Computed values

Zr5Zn3In (P63/mcm) was studied in r2SCAN, where its magnitude of the In quadrupole coupling constant equals 81.4 MHz and its max. NQR freq. (In) equals 13.6 MHz. Within LDA, Pd₂GeSe₆ (C2/m, no. 12) (remark: doubtful: it includes the strain energy of another functional's geometry) is found to have a ΔEf of -0.29 eV atom⁻¹. Within r2SCAN+rVV10, BiAsSe₃ (R3m, no. 160) is found to have a shortest As–Se distance of 2.66 Å and a shortest Bi–Se distance of 2.82 Å. PrMn₂Ge₂ (I4/mmm, no. 139) was studied in r2SCAN, where its shear modulus equals 56 GPa and its elastic modulus equals 137 GPa. Au₇As (Fm-3m, no. 225) was studied in r2SCAN, where its plasma frequency ωp equals 5.83 eV, its root-mean-square Fermi velocity equals 8.56 ×10⁵ m/s and its ρ·λ equals 12.8 ×10⁻¹⁶ Ω m². Within r2SCAN with HSE06 band edges, antisite K on the Bi sublattice in KBi₄F₁₃ (I-4, no. 82) (in the growth environment that most promotes this defect) (remark: further charges may be stable) is found to have a formation energy at the VBM for charge state -1 of 2.93 eV and a formation energy at the VBM for charge state -2 of 4.36 eV. Within r2SCAN, Sc₂MnSi₂ (P4/mbm, no. 127) is found to have an ε2 at 0.5 eV excluding the intraband (Drude) term of 60, an ε2 at 0.75 eV excluding the intraband (Drude) term of 36, an ε2 at 1 eV excluding the intraband (Drude) term of 29, an ε2 at 1.25 eV excluding the intraband (Drude) term of 24, an ε2 at 1.5 eV excluding the intraband (Drude) term of 17 and an ε2 at 2 eV excluding the intraband (Drude) term of 14. Within r2SCAN, La17Sc15O48 (P-1) is found to have a static dielectric constant of 32.9. Within PET-OMAD-S (machine-learned potential), Ag₃AuSe₂ (R32, no. 155) is found to have an elastic constant C44 of 6.81 GPa, a ν_VRH of 0.420, an isotropic aggregate VP of 3.036 km/s, a polycrystalline transverse sound velocity of 1.127 km/s and an elastic Debye temperature θD of 137.3 K. Within r2SCAN, GdRuIrGe₂ (I-4m2, no. 119) is found to have a ΔEf of -0.79 eV atom⁻¹. Pt₂GaCrO₈ (Cmmm, no. 65) was studied in r2SCAN, where its average phonon frequency of the Pt atoms equals 214 cm⁻¹, its average phonon frequency of the Ga atoms equals 217 cm⁻¹, its average phonon frequency of the Cr atoms equals 308 cm⁻¹ and its average phonon frequency of the O atoms equals 500 cm⁻¹. Within r2SCAN with HSE06 band edges, Cd incorporated on the Ag sublattice in Sr₂YAg₅S₆ (C2/m, no. 12) (4i site at (0.35, 0, 0.04), under the growth conditions most favorable for the defect) is found to have a formation energy at the VBM for charge state +1 of -0.38 eV and a formation energy at the VBM for charge state -1 of 3.70 eV. PdCuAu (I4mm, no. 107) was studied in HSE06, where its calculated band gap equals 0.00 eV. Within r2SCAN + spin-orbit coupling, p-type conduction in BaC₂O₂N₂ (R-3c, no. 167) (remark: The holes are so heavy that they may hop rather than move in bands, which the calculation assumes) is found to have a Seebeck coefficient (1e+18 cm⁻³ doping, 900 K) of 868 μV K⁻¹, a Seebeck coefficient (1e+19 cm⁻³ doping, 900 K) of 670 μV K⁻¹, a Seebeck coefficient (1e+20 cm⁻³ doping, 900 K) of 472 μV K⁻¹ and a Seebeck coefficient (1e+21 cm⁻³ doping, 900 K) of 273 μV K⁻¹. Within r2SCAN+rVV10, K₂LiCdCl₅ (Cmc2₁, no. 36) is found to have an average phonon frequency of the K atoms of 116 cm⁻¹, an average phonon frequency of the Li atoms of 323 cm⁻¹, an average phonon frequency of the Cd atoms of 97 cm⁻¹ and an average phonon frequency of the Cl atoms of 148 cm⁻¹. Within r2SCAN+rVV10, the (001) surface of K2AgTaS4 (Fddd) (ending in K over 2 S) is found to have a calculated surface electronic gap of 2.73 eV.